Simulation summary

crystal  space group  functional  heat capacity Cv at 50 K [J/(mol K)]  heat capacity Cv at 100 K [J/(mol K)]  heat capacity Cv at 200 K [J/(mol K)]  heat capacity Cv at 298 K [J/(mol K)]  heat capacity Cv at 600 K [J/(mol K)]  heat capacity Cv at 1000 K [J/(mol K)]
Al₈Fe₄Sc  I4/mmm  r2SCAN  29  126  243  283  313  320
trirutile-type NiO₆Sb₂  -  r2SCAN+U  15.3  56.7  123.3  162.0  204.3  216.9
Sr3Ga4O9  P-1  r2SCAN  64  152  258  314  371  389
layered double perovskite CdCl₁₂Cs₄Sb₂  -  r2SCAN+rVV10  260  374  441  458  469  473
MnSSeZn  R3m  r2SCAN  29.2  59.6  85.2  92.8  98.0  99.2
CuDyOSe  P4/nmm  r2SCAN  34.0  60.0  80.8  89.2  96.8  98.8
LaCu3Ru4O12  Im-3  r2SCAN  44  152  310  390  466  486
Ba3AlSb3  Cmce  r2SCAN+rVV10  96.6  140.0  163.1  169.4  172.9  174.3